1. Sb40Se32Te28 glass: r²SCAN+rVV10 (remark: a learned potential made the glass) harmonic lattice specific heat CV at 500 K 0.225 J/g·K, harmonic lattice specific heat CV at 600 K 0.226 J/g·K
2. glassy Fe81P19: r2SCAN meta-GGA (remark: a learned potential made the glass) harmonic lattice specific heat CV at 500 K 0.471 J/g·K, harmonic lattice specific heat CV at 600 K 0.476 J/g·K
3. Ge14Te73Se13 glass: r²SCAN+rVV10 (remark: a learned potential made the glass) harmonic lattice specific heat CV at 100 K 0.177 J/g·K, harmonic lattice specific heat CV at 150 K 0.197 J/g·K, harmonic lattice specific heat CV at 200 K 0.206 J/g·K, harmonic lattice specific heat CV at 250 K 0.211 J/g·K, harmonic lattice specific heat CV at 300 K 0.213 J/g·K, harmonic lattice specific heat CV at 400 K 0.216 J/g·K
4. Sb21As10Se69 glass: r²SCAN+rVV10 (remark: a learned potential made the glass) harmonic lattice specific heat CV at 500 K 0.281 J/g·K, harmonic lattice specific heat CV at 600 K 0.282 J/g·K
5. Ge25Se48Te27 glass: r²SCAN+rVV10 (remark: a learned potential made the glass) harmonic lattice specific heat CV at 500 K 0.270 J/g·K, harmonic lattice specific heat CV at 600 K 0.272 J/g·K
6. C46Si24H19N11 glass (density 2.777 g/cm³): r²SCAN+rVV10 (remark: a learned potential made the glass) harmonic lattice specific heat CV at 100 K 0.151 J/g·K, harmonic lattice specific heat CV at 150 K 0.309 J/g·K, harmonic lattice specific heat CV at 200 K 0.471 J/g·K, harmonic lattice specific heat CV at 250 K 0.623 J/g·K, harmonic lattice specific heat CV at 300 K 0.762 J/g·K, harmonic lattice specific heat CV at 400 K 0.989 J/g·K
7. 55.1PbO–23.2Nb2O5–21.7Bi2O3 glass (mol%): r²SCAN+rVV10 (remark: a learned potential made the glass) harmonic lattice specific heat CV at 100 K 0.148 J/g·K, harmonic lattice specific heat CV at 150 K 0.195 J/g·K, harmonic lattice specific heat CV at 200 K 0.229 J/g·K, harmonic lattice specific heat CV at 250 K 0.254 J/g·K, harmonic lattice specific heat CV at 300 K 0.271 J/g·K, harmonic lattice specific heat CV at 400 K 0.293 J/g·K
8. Ge34Ga24Se42 glass: r²SCAN+rVV10 (remark: a learned potential made the glass) harmonic lattice specific heat CV at 500 K 0.328 J/g·K, harmonic lattice specific heat CV at 600 K 0.330 J/g·K
9. Si0.66Al0.34O1.544N0.191 glass: r²SCAN+rVV10 (remark: a learned potential made the glass) harmonic lattice specific heat CV at 100 K 0.245 J/g·K, harmonic lattice specific heat CV at 150 K 0.403 J/g·K, harmonic lattice specific heat CV at 200 K 0.538 J/g·K, harmonic lattice specific heat CV at 250 K 0.652 J/g·K, harmonic lattice specific heat CV at 300 K 0.746 J/g·K, harmonic lattice specific heat CV at 400 K 0.888 J/g·K
10. amorphous As23Ga23Ge21Se33: r²SCAN+rVV10 (remark: a learned potential made the glass) harmonic lattice specific heat CV at 100 K 0.222 J/g·K, harmonic lattice specific heat CV at 150 K 0.272 J/g·K, harmonic lattice specific heat CV at 200 K 0.296 J/g·K, harmonic lattice specific heat CV at 250 K 0.309 J/g·K, harmonic lattice specific heat CV at 300 K 0.316 J/g·K, harmonic lattice specific heat CV at 400 K 0.324 J/g·K
11. 65Ta2O5–35Ga2O3 glass (mol%): r²SCAN+rVV10 (remark: a learned potential made the glass) harmonic lattice specific heat CV at 500 K 0.391 J/g·K, harmonic lattice specific heat CV at 600 K 0.405 J/g·K
12. amorphous C78H16Si6 at 2.163 g/cm³: r²SCAN+rVV10 (remark: a learned potential made the glass) harmonic lattice specific heat CV at 500 K 1.32 J/g·K, harmonic lattice specific heat CV at 600 K 1.49 J/g·K
13. 22In2O3–43.9ZnO–34.1SnO2 glass (mol%): r²SCAN+rVV10 (remark: a learned potential made the glass) harmonic lattice specific heat CV at 500 K 0.459 J/g·K, harmonic lattice specific heat CV at 600 K 0.472 J/g·K
14. Ge22Sb9Te45Se24 glass: r²SCAN+rVV10 (remark: a learned potential made the glass) harmonic lattice specific heat CV at 100 K 0.186 J/g·K, harmonic lattice specific heat CV at 150 K 0.212 J/g·K, harmonic lattice specific heat CV at 200 K 0.223 J/g·K, harmonic lattice specific heat CV at 250 K 0.229 J/g·K, harmonic lattice specific heat CV at 300 K 0.233 J/g·K, harmonic lattice specific heat CV at 400 K 0.237 J/g·K
15. amorphous Si50B25Na25 oxide: r²SCAN+rVV10 (remark: a learned potential made the glass; the cells have voids) harmonic lattice specific heat CV at 500 K 1.05 J/g·K, harmonic lattice specific heat CV at 600 K 1.12 J/g·K
16. Al0.82Si0.12Hf0.06O0.636N0.636 glass: r²SCAN+rVV10 (remark: a learned potential made the glass) harmonic lattice specific heat CV at 100 K 0.178 J/g·K, harmonic lattice specific heat CV at 150 K 0.320 J/g·K, harmonic lattice specific heat CV at 200 K 0.450 J/g·K, harmonic lattice specific heat CV at 250 K 0.559 J/g·K, harmonic lattice specific heat CV at 300 K 0.646 J/g·K, harmonic lattice specific heat CV at 400 K 0.768 J/g·K
17. 43.2Ta2O5–16.8Nb2O5–24ZrO2–16HfO2 glass (mol%): r²SCAN+rVV10 (remark: a learned potential made the glass) harmonic lattice specific heat CV at 500 K 0.397 J/g·K, harmonic lattice specific heat CV at 600 K 0.411 J/g·K
18. amorphous B51C49 at 1.772 g/cm³: r²SCAN+rVV10 (remark: a learned potential made the glass) harmonic lattice specific heat CV at 500 K 1.52 J/g·K, harmonic lattice specific heat CV at 600 K 1.68 J/g·K
19. Sb35Ge25Se40 glass: r²SCAN+rVV10 (remark: a learned potential made the glass) harmonic lattice specific heat CV at 100 K 0.199 J/g·K, harmonic lattice specific heat CV at 150 K 0.232 J/g·K, harmonic lattice specific heat CV at 200 K 0.247 J/g·K, harmonic lattice specific heat CV at 250 K 0.255 J/g·K, harmonic lattice specific heat CV at 300 K 0.259 J/g·K, harmonic lattice specific heat CV at 400 K 0.264 J/g·K
20. C71H15Si14 glass (density 2.812 g/cm³): r²SCAN+rVV10 (remark: a learned potential made the glass; the glass is under strong stress) harmonic lattice specific heat CV at 100 K 0.135 J/g·K, harmonic lattice specific heat CV at 150 K 0.284 J/g·K, harmonic lattice specific heat CV at 200 K 0.445 J/g·K, harmonic lattice specific heat CV at 250 K 0.604 J/g·K, harmonic lattice specific heat CV at 300 K 0.753 J/g·K, harmonic lattice specific heat CV at 400 K 1.01 J/g·K
21. 63.6SiO2–13.6B2O3–22.7SrO glass (mol%): r²SCAN+rVV10 (remark: a learned potential made the glass) harmonic lattice specific heat CV at 500 K 0.838 J/g·K, harmonic lattice specific heat CV at 600 K 0.891 J/g·K
22. 60HfO2–28ZrO2–12TiO2 glass (mol%): r²SCAN+rVV10 (remark: a learned potential made the glass) harmonic lattice specific heat CV at 500 K 0.391 J/g·K, harmonic lattice specific heat CV at 600 K 0.405 J/g·K
23. 68B2O3–17Na2O–15P2O5 glass (mol%): r²SCAN+rVV10 (remark: a learned potential made the glass) harmonic lattice specific heat CV at 500 K 1.15 J/g·K, harmonic lattice specific heat CV at 600 K 1.24 J/g·K
24. 43.9Al2O3–56.1TiO2 glass (mol%): r²SCAN+rVV10 (remark: a learned potential made the glass) harmonic lattice specific heat CV at 500 K 0.918 J/g·K, harmonic lattice specific heat CV at 600 K 0.962 J/g·K
25. amorphous Hf42Te58 oxide: r²SCAN+rVV10 (remark: a learned potential made the glass) harmonic lattice specific heat CV at 500 K 0.371 J/g·K, harmonic lattice specific heat CV at 600 K 0.383 J/g·K
26. amorphous Hf46Si36Zr18 oxide: r²SCAN+rVV10 (remark: a learned potential made the glass) harmonic lattice specific heat CV at 100 K 0.148 J/g·K, harmonic lattice specific heat CV at 150 K 0.224 J/g·K, harmonic lattice specific heat CV at 200 K 0.285 J/g·K, harmonic lattice specific heat CV at 250 K 0.333 J/g·K, harmonic lattice specific heat CV at 300 K 0.371 J/g·K, harmonic lattice specific heat CV at 400 K 0.422 J/g·K
27. 54.8ZnO–19Ga2O3–26.2SnO2 glass (mol%): r²SCAN+rVV10 (remark: a learned potential made the glass) harmonic lattice specific heat CV at 100 K 0.202 J/g·K, harmonic lattice specific heat CV at 150 K 0.294 J/g·K, harmonic lattice specific heat CV at 200 K 0.365 J/g·K, harmonic lattice specific heat CV at 250 K 0.417 J/g·K, harmonic lattice specific heat CV at 300 K 0.456 J/g·K, harmonic lattice specific heat CV at 400 K 0.504 J/g·K
28. Sb19Ge18Se45Te18 glass: r²SCAN+rVV10 (remark: a learned potential made the glass) harmonic lattice specific heat CV at 500 K 0.259 J/g·K, harmonic lattice specific heat CV at 600 K 0.261 J/g·K
29. 62In2O3–38Al2O3 glass (mol%): r²SCAN+rVV10 (remark: a learned potential made the glass) harmonic lattice specific heat CV at 500 K 0.521 J/g·K, harmonic lattice specific heat CV at 600 K 0.541 J/g·K
30. 23.9Nb2O5–21Al2O3–29TiO2–26.1GeO2 glass (mol%): r²SCAN+rVV10 (remark: a learned potential made the glass) harmonic lattice specific heat CV at 100 K 0.212 J/g·K, harmonic lattice specific heat CV at 150 K 0.333 J/g·K, harmonic lattice specific heat CV at 200 K 0.431 J/g·K, harmonic lattice specific heat CV at 250 K 0.508 J/g·K, harmonic lattice specific heat CV at 300 K 0.567 J/g·K, harmonic lattice specific heat CV at 400 K 0.646 J/g·K
31. amorphous Co60Fe29Nb11: r2SCAN meta-GGA (remark: a learned potential made the glass; some cells are partly ordered) harmonic lattice specific heat CV at 500 K 0.391 J/g·K, harmonic lattice specific heat CV at 600 K 0.395 J/g·K
32. glassy Nb30Cu20Ni20Ti15Zr15: r2SCAN meta-GGA (remark: a learned potential made the glass) harmonic lattice specific heat CV at 500 K 0.334 J/g·K, harmonic lattice specific heat CV at 600 K 0.336 J/g·K